First-principles data

formula & symmetry & theory & result \\
\hline
rhombohedral WBSe & R$\bar{3}$m & r2SCAN+rVV10 & conventional cell volume (hexagonal axes) 258.1 Å³; number of formula units Z 6 \\
tetragonal In$_{2}$BiSb & P$\bar{4}$m2 & hybrid DFT (HSE06) & conventional cell volume (Z = 1) 146.8 Å³; volume per atom 36.69 Å³ \\
orthorhombic NaLi$_{5}$CdCl$_{8}$ & Immm & DFT-PBE & conventional cell volume 597.8 Å³; number of formula units Z 2 \\
cubic Ta$_{7}$Ru & Im$\bar{3}$m & MS-B86bl & conventional cell volume (16 atoms) 273.8 Å³ \\